DFT results

When cubic CaC$_2$ (No. 205) is calculated with r²SCAN, the unit cell volume is 198.1 Å³ and the number of formula units Z is 4.
We ran PET-MAD-S 1.6 (machine-learned potential) on orthorhombic Cu$_3$Sr$_2$O$_5$ (No. 71) and found that its volume of the conventional unit cell (Z = 2) is 246.5 Å³.
When orthorhombic K$_2$P$_2$S$_6$ (No. 71) is calculated with r²SCAN+rVV10, the conventional cell volume is 503.4 Å³ and the number of formula units Z is 2.
When orthorhombic ordered Ta$_{1.5}$Nb$_{2.5}$N$_3$ (No. 38) is calculated with HSEsol, the conventional cell volume is 321.1 Å³ and the number of atoms in the cell is 28.
When hexagonal Zn$_3$Pd$_2$Sc$_3$ (No. 189) is calculated with r²SCAN, the volume of the unit cell is 143.8 Å³, the number of formula units Z is 1 and the volume per atom is 17.98 Å³.
When TaGe (Fm-3m) is calculated with r²SCAN-L, the unit cell volume (8 atoms) is 144.5 Å³.
We ran r²SCAN on orthorhombic Ga$_2$In$_3$P$_5$ (No. 44) and found that its unit cell volume is 468.5 Å³, its number of formula units Z is 2 and its volume per atom is 23.43 Å³.
When orthorhombic Zn$_2$Mg$_5$S$_7$ (No. 71) is calculated with vdW-DF-cx, the unit-cell volume is 492.5 Å³ and the number of atoms in the cell is 28.